First-principles data

Niobium replacing scandium in non-crystalline O60Sc40 (site average) was studied in HSE06 (remark: this method missed its lab check; a learned potential made the glass), where its vertical CTL (+2 → +1) vs. VBM equals 4.66 eV, its vertical charge transition level below the CBM, charge +2 to +1 equals 0.82 eV, its vertical CTL (+1 → +2) vs. VBM equals 2.47 eV, its vertical charge transition level below the CBM, charge +1 to +2 equals 3.02 eV, its vertical CTL (+1 → 0) vs. VBM equals 5.21 eV and its vertical charge transition level below the CBM, charge +1 to 0 equals 0.26 eV.
Within r2SCAN, hafnon (HfSiO4) (T/K = 600) is found to have a κL of 9.5 W/m·K, a lattice thermal conductivity without isotope scattering of 9.5 W/m·K, a κL at 100 nm grain size of 6.6 W/m·K, a lattice thermal diffusivity of 2.8 mm²/s, a constant-volume heat capacity of 3.37 MJ/(m³ K) and a heat-capacity-weighted mean anharmonic linewidth relative to frequency (%) of 2.1.
Within r2SCAN, tetragonal Ni3Cu (space group I4/mmm, No. 139) (remark: metallic, and in good metals electrons carry most of the heat) is found to have a B/G of 2.32, a speed of longitudinal sound waves of 5.90 km s⁻¹, a shear wave velocity of 3.08 km s⁻¹, an average acoustic velocity of 3.45 km s⁻¹, a Debye temperature of 466 K and a theoretical minimum κL of 1.4 W/m·K.
tetragonal DyCo4B4 (space group P4_2/nmc, No. 137) was studied in r2SCAN, where its elastic stiffness constant C11 equals 429 GPa, its elastic stiffness constant C12 equals 161 GPa, its elastic stiffness constant C13 equals 117 GPa, its elastic stiffness constant C33 equals 486 GPa, its elastic stiffness constant C44 equals 78.5 GPa and its elastic stiffness constant C66 equals 152 GPa.
Within r²SCAN+rVV10, triclinic BiPa2S6 (space group P-1, No. 2) is found to have a formation energy per atom of -1.5 eV per atom.
Within r²SCAN+rVV10, monoclinic Rb8I4Br3 (space group C2/m, No. 12) is found to have a number of interstitial electrons per formula unit of 0.48.
Y3PdCu2 (space group P4/mmm) was studied in PBEsol, where its lowest optical phonon frequency at Γ (imaginary shown as negative) equals 68.69 cm-1, its basal-plane resistivity due to electron-phonon scattering at 300 K equals 23.32 μΩ cm, its phonon-limited resistivity along the c axis at 300 K equals 35.09 μΩ cm, its total EPC strength λ equals 0.505 and its mean free path of electrons at 300 K equals 4.598 nm.
monoclinic Eu(OH)F (space group C2/m, No. 12) was studied in r2SCAN, where its magnetization M equals 1.8 μB/atom.